Calculations on MgBe₂S₃ [Cc, No. 9] with r2SCAN yield an electron effective mass mn* (density of states) of 0.41 m_e, an electron effective density of states (Nc) at 300 K of 6.7e+18 cm^-3, a CB1–CB2 separation of 1.83 eV, a hole effective mass mp* of 0.95 m_e, an effective hole mass for density of states calculations of 1.6 m_e and a valence band effective density of states Nv at 300 K of 5.2e+19 cm^-3. Calculations on SrMg₁₄FeO₁₆ [Pmmm, No. 47] with r2SCAN+U yield an electron effective mass mn* (density of states) of 0.36 m_e, an electron effective density of states (Nc) at 300 K of 5.4e+18 cm^-3, a splitting between the lowest CB and the next like-spin CB of 0.73 eV, a hole effective mass mp* of 28 m_e, an effective hole mass for density of states calculations of 12 m_e and a valence band effective density of states Nv at 300 K of 1e+21 cm^-3. With r2SCAN+rVV10, we obtain for Mg₂GeSe₄ [I4̄2m, No. 121] an electron effective mass mn* (density of states) of 0.53 m_e, an electron effective density of states (Nc) at 300 K of 9.6e+18 cm^-3, a CB1–CB2 separation of 1.75 eV, a hole effective mass mp* of 0.71 m_e, an effective hole mass for density of states calculations of 0.74 m_e and a valence band effective density of states Nv at 300 K of 1.6e+19 cm^-3. Calculations on Bi2MnTe4 [R-3m] with r2SCAN+rVV10 yield an electron effective mass mn* (density of states) of 1.1 m_e, an electron effective density of states (Nc) at 300 K of 2.7e+19 cm^-3, a splitting between the lowest CB and the next like-spin CB of 0.22 eV, a hole effective mass mp* of 0.65 m_e, an effective hole mass for density of states calculations of 0.69 m_e and a valence band effective density of states Nv at 300 K of 1.4e+19 cm^-3. Calculations on Li₂AgHgF₈ [P1̄, No. 2] with r2SCAN yield an electron effective mass mn* (density of states) of 15 m_e, an electron effective density of states (Nc) at 300 K of 1.5e+21 cm^-3, a splitting between the lowest CB and the next like-spin CB of 0.18 eV, a hole effective mass mp* of 2.5 m_e, an effective hole mass for density of states calculations of 7.5 m_e and a valence band effective density of states Nv at 300 K of 5.1e+20 cm^-3. Calculations on Ca₄Ti₃O₁₀ [Pbca, No. 61] with r2SCAN yield an electron effective mass mn* (density of states) of 1.6 m_e, an electron effective density of states (Nc) at 300 K of 4.9e+19 cm^-3, a CB1–CB2 separation of 0.00 eV, a hole effective mass mp* of 6.4 m_e, an effective hole mass for density of states calculations of 14 m_e and a valence band effective density of states Nv at 300 K of 1.3e+21 cm^-3. Calculations on CsPuSe₂ [R3̄m, No. 166] with r2SCAN+rVV10 yield an electron effective mass mn* (density of states) of 13 m_e, an electron effective density of states (Nc) at 300 K of 1.1e+21 cm^-3, a splitting between the lowest CB and the next like-spin CB of 0.03 eV, an energy of the opposite-spin conduction band minimum above the CBM of 0.83 eV, a hole effective mass mp* of 0.54 m_e and an effective hole mass for density of states calculations of 0.50 m_e. With r2SCAN+rVV10, we obtain for Cs₃PuS₃ [P1̄, No. 2] an electron effective mass mn* (density of states) of 19 m_e, an electron effective density of states (Nc) at 300 K of 2e+21 cm^-3, a splitting between the lowest CB and the next like-spin CB of 0.04 eV, an effective hole mass for density of states calculations of 20 m_e, a valence band effective density of states Nv at 300 K of 2.3e+21 cm^-3 and an energy separation to the next valence band of the same spin of 0.01 eV. With r2SCAN+rVV10, we obtain for Ba₂CuO₂I₂ [I4/mmm, No. 139] an electron effective mass mn* (density of states) of 1.9 m_e, an electron effective density of states (Nc) at 300 K of 6.6e+19 cm^-3, a splitting between the lowest CB and the next like-spin CB of 3.70 eV, a hole effective mass mp* of 1.1 m_e, an effective hole mass for density of states calculations of 2.3 m_e and a valence band effective density of states Nv at 300 K of 8.9e+19 cm^-3. Calculations on SrZn₂N₂ [P3̄m1, No. 164] with r2SCAN yield an electron effective mass mn* (density of states) of 0.14 m_e, an electron effective density of states (Nc) at 300 K of 1.2e+18 cm^-3, a CB1–CB2 separation of 2.39 eV, a hole effective mass mp* of 0.76 m_e, an effective hole mass for density of states calculations of 1.5 m_e and a valence band effective density of states Nv at 300 K of 4.5e+19 cm^-3. Calculations on FeNpO₄ [P2₁/c, No. 14] with r2SCAN+U yield an electron effective mass mn* (density of states) of 6.5 m_e, an electron effective density of states (Nc) at 300 K of 4.1e+20 cm^-3, a splitting between the lowest CB and the next like-spin CB of 0.06 eV, a hole effective mass mp* of 5.2 m_e, an effective hole mass for density of states calculations of 12 m_e and a valence band effective density of states Nv at 300 K of 1.1e+21 cm^-3. Calculations on SrMn(AsO4)2 [C2/m] with r2SCAN+U yield an electron effective mass mn* (density of states) of 18 m_e, an electron effective density of states (Nc) at 300 K of 1.9e+21 cm^-3, a splitting between the lowest CB and the next like-spin CB of 0.11 eV, a hole effective mass mp* of 4.9 m_e, an effective hole mass for density of states calculations of 7.3 m_e and a valence band effective density of states Nv at 300 K of 5e+20 cm^-3. With r2SCAN+rVV10, we obtain for Cu₂SnCl₆ [R3̄, No. 148] an electron effective mass mn* (density of states) of 0.50 m_e, an electron effective density of states (Nc) at 300 K of 8.8e+18 cm^-3, a CB1–CB2 separation of 3.24 eV, a hole effective mass mp* of 4.7 m_e, an effective hole mass for density of states calculations of 10 m_e and a valence band effective density of states Nv at 300 K of 8.4e+20 cm^-3. Calculations on Pr2Pd2O5 [P42/m] with r2SCAN yield an electron effective mass mn* (density of states) of 1.4 m_e, an electron effective density of states (Nc) at 300 K of 4.1e+19 cm^-3, a CB1–CB2 separation of 1.03 eV, a hole effective mass mp* of 5.4 m_e, an effective hole mass for density of states calculations of 9.1 m_e and a valence band effective density of states Nv at 300 K of 6.8e+20 cm^-3. With r2SCAN, we obtain for Ba₂AcNpO₆ [P2₁/c, No. 14] an electron effective mass mn* (density of states) of 20 m_e, an electron effective density of states (Nc) at 300 K of 2.3e+21 cm^-3, a splitting between the lowest CB and the next like-spin CB of 0.00 eV, a hole effective mass mp* of 20 m_e, an effective hole mass for density of states calculations of 10 m_e and a valence band effective density of states Nv at 300 K of 8.4e+20 cm^-3. Calculations on Li2CaNiF6 [R3] with r2SCAN+U yield an electron effective mass mn* (density of states) of 34 m_e, an electron effective density of states (Nc) at 300 K of 5e+21 cm^-3, a splitting between the lowest CB and the next like-spin CB of 0.00 eV, an energy of the opposite-spin conduction band minimum above the CBM of 1.03 eV, a hole effective mass mp* of 29 m_e and an effective hole mass for density of states calculations of 29 m_e. Calculations on TbTmCF₂ [P3m1, No. 156] with r2SCAN yield an electron effective mass mn* (density of states) of 1.4 m_e, an electron effective density of states (Nc) at 300 K of 4.1e+19 cm^-3, a CB1–CB2 separation of 3.08 eV, a hole effective mass mp* of 2.4 m_e, an effective hole mass for density of states calculations of 8.2 m_e and a valence band effective density of states Nv at 300 K of 5.9e+20 cm^-3. With r2SCAN, we obtain for TlTaTeO₆ [P312, No. 149] an electron effective mass mn* (density of states) of 0.77 m_e, an electron effective density of states (Nc) at 300 K of 1.7e+19 cm^-3, a CB1–CB2 separation of 2.39 eV, a hole effective mass mp* of 0.78 m_e, an effective hole mass for density of states calculations of 0.89 m_e and a valence band effective density of states Nv at 300 K of 2.1e+19 cm^-3. With r2SCAN+rVV10, we obtain for Cs₂CeAcS₄ [P2/m, No. 10] an electron effective mass mn* (density of states) of 1.2 m_e, an electron effective density of states (Nc) at 300 K of 3.2e+19 cm^-3, a splitting between the lowest CB and the next like-spin CB of 0.00 eV, an energy of the opposite-spin conduction band minimum above the CBM of 0.05 eV, an effective hole mass for density of states calculations of 15 m_e and a valence band effective density of states Nv at 300 K of 1.5e+21 cm^-3. Calculations on TlTaSBr4 [C2] with r2SCAN+rVV10 yield an electron effective mass mn* (density of states) of 5.0 m_e, an electron effective density of states (Nc) at 300 K of 2.8e+20 cm^-3, a CB1–CB2 separation of 0.37 eV, a hole effective mass mp* of 2.0 m_e, an effective hole mass for density of states calculations of 3.1 m_e and a valence band effective density of states Nv at 300 K of 1.4e+20 cm^-3. With r2SCAN+U, we obtain for Be₃Mn₄Si₃O₁₂Se [P4̄3n, No. 218] an electron effective mass mn* (density of states) of 0.44 m_e, an electron effective density of states (Nc) at 300 K of 7.3e+18 cm^-3, a splitting between the lowest CB and the next like-spin CB of 1.01 eV, a hole effective mass mp* of 13 m_e, an effective hole mass for density of states calculations of 13 m_e and a valence band effective density of states Nv at 300 K of 1.2e+21 cm^-3. Calculations on K₅Ti₂F₁₂ [P1, No. 1] with r2SCAN+U yield an electron effective mass mn* (density of states) of 36 m_e, an electron effective density of states (Nc) at 300 K of 5.4e+21 cm^-3, a splitting between the lowest CB and the next like-spin CB of 0.01 eV, an energy of the opposite-spin conduction band minimum above the CBM of 0.01 eV, an effective hole mass for density of states calculations of 19 m_e and a valence band effective density of states Nv at 300 K of 2.1e+21 cm^-3. Calculations on RbCuPuTe₃ [Cmcm, No. 63] with r2SCAN+rVV10 yield an electron effective mass mn* (density of states) of 11 m_e, an electron effective density of states (Nc) at 300 K of 9.1e+20 cm^-3, a splitting between the lowest CB and the next like-spin CB of 0.00 eV, a hole effective mass mp* of 2.1 m_e, an effective hole mass for density of states calculations of 4.8 m_e and a valence band effective density of states Nv at 300 K of 2.6e+20 cm^-3. With r2SCAN+rVV10, we obtain for YAsTe [Pnma] an electron effective mass mn* (density of states) of 0.33 m_e, an electron effective density of states (Nc) at 300 K of 4.9e+18 cm^-3, a CB1–CB2 separation of 0.00 eV, a hole effective mass mp* of 0.37 m_e, an effective hole mass for density of states calculations of 1.4 m_e and a valence band effective density of states Nv at 300 K of 4.3e+19 cm^-3.